First-principles data

formula & space group & system & method & result \\
\hline
TlAgSbBr5 & C2/c & - & r2SCAN+rVV10 & energy above the hull (EAH) 58 meV per atom; energy of cohesion 2.60 eV/atom; density 5.34 g/cm³; formation energy per atom including spin-orbit coupling -0.607 eV/atom \\
YZrPb & P4/nmm, No. 129 & - & r²SCAN & mean Bader charge on yttrium atoms 1.57 e; mean Bader charge on zirconium atoms 0.46 e; mean Bader charge on lead atoms -2.04 e \\
K4Ge(P2S6)2 & C2/c & (110) surface, ending in S over K and 2 S & r2SCAN+rVV10 & out-of-plane displacement of outer sulfur atoms (positive away from the slab centre) -0.10 angstrom \\
Ba$_{2}$Ag$_{5}$In$_{4}$ & Fmmm, No. 69 & - & r²SCAN & abs(C$_{Q}$) for In 224 MHz; maximum indium nuclear quadrupole resonance (NQR) frequency 37.3 MHz \\
NiSnTeO$_{6}$ & P-31c, No. 163 & - & HSE & largest unsigned sphere-projected magnetic moment among nickel sites 1.71 μB \\
Ba$_{3}$CaMg$_{8}$ & R3m, No. 160 & - & r²SCAN & worst-axis resistivity scaling figure of merit ρ$_{0}$ × λ 25.0 ×10⁻¹⁶ Ω m² \\
Ta$_{2}$Ni$_{3}$Pd$_{4}$ & C2/m, No. 12 & - & r²SCAN & reflectivity at 450 nm 57 %; reflectivity at 550 nm 56 %; reflectivity at 633 nm 55 %; reflectivity at 650 nm 55 % \\
K$_{3}$CdH$_{5}$ & I4/mcm, No. 140 & - & r²SCAN & B/G 1.38; longitudinal sound velocity 3.78 km s⁻¹; speed of sound (transverse waves) 2.30 km s⁻¹; mean sound velocity v$_{m}$ 2.54 km s⁻¹; Debye temperature T$_{D}$ 285 K; minimum phonon thermal conductivity 0.66 W/m·K \\
Rh$_{2}$PdB$_{2}$ & Cc, No. 9 & - & r²SCAN & bulk modulus 215 GPa \\
Na$_{2}$Sn(C$_{2}$O$_{4}$)$_{2}$ & C2/c, No. 15 & positive charge carriers (holes) & r2SCAN + spin-orbit coupling & thermopower S with 1e+18 carriers/cm³ at 900 K 788 μV/K; thermopower S with 1e+19 carriers/cm³ at 900 K 589 μV/K; thermopower S with 1e+20 carriers/cm³ at 900 K 390 μV/K; thermopower S with 1e+21 carriers/cm³ at 900 K 186 μV/K \\
Cu$_{3}$Se$_{2}$ & R32, No. 155 & - & GGA-PBEsol & bulk modulus 85 GPa \\
argutite (germania) & - & germanium monovacancy & r2SCAN with HSE06 band edges & trap level E$_{t}$ − E$_{v}$ (+1/0) 1.13 eV; trap depth E$_{c}$ − E$_{t}$ (+1/0) 2.61 eV \\